Calculated properties

V6SiP [Pm-3] | r2SCAN | vanadium 3d density of states at the Fermi energy per eV per vanadium atom 1.34 | silicon 3p density of states at the Fermi energy per eV per silicon atom 0.15 | phosphorus 3p density of states at the Fermi energy per eV per phosphorus atom 0.082
Rh6CuGa5 intermetallic [Cmmm] | r2SCAN | rhodium 4d density of states at the Fermi energy per eV per rhodium atom 0.35 | copper 3d density of states at the Fermi energy per eV per copper atom 0.19 | gallium 4s density of states at the Fermi energy per eV per gallium atom 0.011 | gallium 4p density of states at the Fermi energy per eV per gallium atom 0.084
Sr3Rh7Si2 [R-3m] | r2SCAN | strontium 4d density of states at the Fermi energy per eV per strontium atom 0.23 | rhodium 4d density of states at the Fermi energy per eV per rhodium atom 0.74 | silicon 3p density of states at the Fermi energy per eV per silicon atom 0.22
Hf2MnFe intermetallic [P4/mmm] | r2SCAN | hafnium 5d density of states at the Fermi energy per eV per hafnium atom 0.69 | manganese 3d density of states at the Fermi energy per eV per manganese atom 1.41 | iron 3d density of states at the Fermi energy per eV per iron atom 0.80
CuBi intermetallic [Pmma] | r2SCAN+rVV10 | copper 3d density of states at the Fermi energy per eV per copper atom 0.086 | bismuth 6s density of states at the Fermi energy per eV per bismuth atom 0.026 | bismuth 6p density of states at the Fermi energy per eV per bismuth atom 0.42
Rh3IrPt4 intermetallic [C2/m] | r2SCAN | rhodium 4d density of states at the Fermi energy per eV per rhodium atom 1.67 | iridium 5d density of states at the Fermi energy per eV per iridium atom 1.31 | platinum 5d density of states at the Fermi energy per eV per platinum atom 1.32
BaPtIn intermetallic [P213] | r2SCAN | barium 5d density of states at the Fermi energy per eV per barium atom 0.45 | platinum 5d density of states at the Fermi energy per eV per platinum atom 0.20 | indium 5s density of states at the Fermi energy per eV per indium atom 0.050 | indium 5p density of states at the Fermi energy per eV per indium atom 0.68
ZrCu2Zn20 intermetallic [Fd-3m] | r2SCAN | zirconium 4d density of states at the Fermi energy per eV per zirconium atom 1.48 | copper 3d density of states at the Fermi energy per eV per copper atom 0.091 | zinc 3d density of states at the Fermi energy per eV per zinc atom 0.008
BaYPd2In4 intermetallic [Amm2] | r2SCAN | barium 5d density of states at the Fermi energy per eV per barium atom 0.40 | yttrium 4d density of states at the Fermi energy per eV per yttrium atom 0.83 | palladium 4d density of states at the Fermi energy per eV per palladium atom 0.13 | indium 5s density of states at the Fermi energy per eV per indium atom 0.061 | indium 5p density of states at the Fermi energy per eV per indium atom 0.35
Sc5MgRh4 intermetallic [P4/mmm] | r2SCAN | scandium 3d density of states at the Fermi energy per eV per scandium atom 0.37 | rhodium 4d density of states at the Fermi energy per eV per rhodium atom 0.30
Y6SbAs2S3 [C2/m] | r2SCAN | yttrium 4d density of states at the Fermi energy per eV per yttrium atom 0.53 | antimony 5s density of states at the Fermi energy per eV per antimony atom 0.004 | antimony 5p density of states at the Fermi energy per eV per antimony atom 0.13 | arsenic 4s density of states at the Fermi energy per eV per arsenic atom 0.003 | arsenic 4p density of states at the Fermi energy per eV per arsenic atom 0.079 | sulfur 3p density of states at the Fermi energy per eV per sulfur atom 0.062
Ta3V4Sn [P4/mmm] | r2SCAN | tantalum 5d density of states at the Fermi energy per eV per tantalum atom 0.44 | vanadium 3d density of states at the Fermi energy per eV per vanadium atom 0.76 | tin 5s density of states at the Fermi energy per eV per tin atom 0.016 | tin 5p density of states at the Fermi energy per eV per tin atom 0.074
AgAu15In4 intermetallic [P4/mmm] | r2SCAN | silver 4d density of states at the Fermi energy per eV per silver atom 0.041 | gold 5d density of states at the Fermi energy per eV per gold atom 0.10 | indium 5s density of states at the Fermi energy per eV per indium atom 0.14 | indium 5p density of states at the Fermi energy per eV per indium atom 0.47
zirconium tin selenide (Zr5Sn3Se) [P63/mcm] | r2SCAN | zirconium 4d density of states at the Fermi energy per eV per zirconium atom 0.57 | tin 5s density of states at the Fermi energy per eV per tin atom 0.002 | tin 5p density of states at the Fermi energy per eV per tin atom 0.055 | selenium 4p density of states at the Fermi energy per eV per selenium atom 0.039
Li2Au5Cd [I4/mmm] | r2SCAN | gold 5d density of states at the Fermi energy per eV per gold atom 0.099 | cadmium 4d density of states at the Fermi energy per eV per cadmium atom 0.009
Mg5ZnSn4 [P4/mmm] | r2SCAN | zinc 3d density of states at the Fermi energy per eV per zinc atom 0.006 | tin 5s density of states at the Fermi energy per eV per tin atom 0.065 | tin 5p density of states at the Fermi energy per eV per tin atom 0.53
Eu5Ge3 [I4/mcm] | r2SCAN | europium 5d density of states at the Fermi energy per eV per europium atom 0.30 | europium 4f density of states at the Fermi energy per eV per europium atom 0.97 | germanium 4s density of states at the Fermi energy per eV per germanium atom 0.007 | germanium 4p density of states at the Fermi energy per eV per germanium atom 0.38
PuIrSn intermetallic [P-62m] | r2SCAN | plutonium 6d density of states at the Fermi energy per eV per plutonium atom 0.23 | plutonium 5f density of states at the Fermi energy per eV per plutonium atom 1.46 | iridium 5d density of states at the Fermi energy per eV per iridium atom 0.18 | tin 5s density of states at the Fermi energy per eV per tin atom 0.008 | tin 5p density of states at the Fermi energy per eV per tin atom 0.17
Sc4CoNi2Pd intermetallic [R-3m] | r2SCAN | scandium 3d density of states at the Fermi energy per eV per scandium atom 0.40 | cobalt 3d density of states at the Fermi energy per eV per cobalt atom 0.19 | nickel 3d density of states at the Fermi energy per eV per nickel atom 0.39 | palladium 4d density of states at the Fermi energy per eV per palladium atom 0.20
Fe2Pt intermetallic [Pnma] | r2SCAN | iron 3d density of states at the Fermi energy per eV per iron atom 0.54 | platinum 5d density of states at the Fermi energy per eV per platinum atom 0.23
Bi3GeS6 [Cmc21] | r2SCAN+rVV10 | bismuth 6s density of states at the Fermi energy per eV per bismuth atom 0.006 | bismuth 6p density of states at the Fermi energy per eV per bismuth atom 0.77 | germanium 4s density of states at the Fermi energy per eV per germanium atom 0.24 | germanium 4p density of states at the Fermi energy per eV per germanium atom 0.055 | sulfur 3p density of states at the Fermi energy per eV per sulfur atom 0.17
Sr3Pd4Si4 [Immm] | r2SCAN | strontium 4d density of states at the Fermi energy per eV per strontium atom 0.36 | palladium 4d density of states at the Fermi energy per eV per palladium atom 0.25 | silicon 3p density of states at the Fermi energy per eV per silicon atom 0.56
strontium platinum copper germanide (SrPtCuGe2) [I-4m2] | r2SCAN | strontium 4d density of states at the Fermi energy per eV per strontium atom 0.44 | platinum 5d density of states at the Fermi energy per eV per platinum atom 0.42 | copper 3d density of states at the Fermi energy per eV per copper atom 0.17 | germanium 4s density of states at the Fermi energy per eV per germanium atom 0.052 | germanium 4p density of states at the Fermi energy per eV per germanium atom 0.47
Ta4WRh intermetallic [P4/mmm] | r2SCAN | tantalum 5d density of states at the Fermi energy per eV per tantalum atom 0.53 | tungsten 5d density of states at the Fermi energy per eV per tungsten atom 0.42 | rhodium 4d density of states at the Fermi energy per eV per rhodium atom 0.47